DFT-r2SCAN gives Rb2MgH4 (Pnma, #62) a conduction-band effective mass of 0.82 m0.
HSE06 with spin-orbit coupling where it matters, over all directions predicts that YWN2 (P-1, #2) (carriers: electrons) has a conduction-band effective mass of 0.40 m0.